Simulation summary

When the (10-11) surface plane of α-Sn4Ir (Sn (out of 4 Sn) termination above Sn and, on the other side, 3 Sn (out of 4 Sn) termination above Sn) is calculated with DFT-r2SCAN, the surface energy averaged over both terminations is 0.71 J m⁻² and the tensile surface stress averaged over both faces and all in-plane directions is 1.5 N/m.

When the (100) surface plane of In4Au2Ba3 [C2/m] (Au termination above In and, on the other side, Ba termination above 2 In) is calculated with DFT-r2SCAN, the surface energy averaged over both terminations is 0.62 J m⁻² and the tensile surface stress averaged over both faces and all in-plane directions is -0.1 N/m.